| Formula | Theory | Remark | Result |
|---|---|---|---|
| HfN (100)/K2HgO2 (001) | r2SCAN+rVV10 | this method failed a lab check: work of separation | work of separation per unit area 2.04 J m-2 |
| LiCoO2 (0001)/RbAgO (101) | r2SCAN+rVV10 | - | work of separation per unit area 0.90 J m-2; shortest distance across the interface 1.92 Å; interface dipole potential step ΔV 1.02 eV |
| bilayer TaSe3 | r2SCAN+rVV10 | this method failed a lab check: work of separation | separation energy per unit area 0.380 J m-2 |
| P4/mmm CoPt(101) on Ibam Ti6Ge5(110) | r2SCAN+rVV10 | - | work of separation per unit area 4.17 J m-2; shortest distance across the interface 2.43 Å; work function difference (CoPt minus Ti6Ge5) 0.582 eV |
| Ni (111)/BP (111)B | r2SCAN+rVV10 | this method failed a lab check: work of separation | work of separation per unit area 3.11 J m-2 |
| TmMg (100)/TaTe4 (110) | r2SCAN+rVV10 | - | work of separation per unit area 2.93 J m-2; shortest distance across the interface 2.85 Å; work function difference (TmMg minus TaTe4) -0.808 eV |
| P-3m1 HfS2(0001) on Cmcm YBO3(100) | r2SCAN+rVV10 | - | work of separation per unit area 0.46 J m-2; shortest distance across the interface 2.85 Å; interface dipole potential step ΔV 0.03 eV |
| BiOF (001)/RbAlF4 (001) | r2SCAN+rVV10 | - | work of separation per unit area 0.18 J m-2; shortest distance across the interface 2.82 Å; interface dipole potential step ΔV 0.19 eV |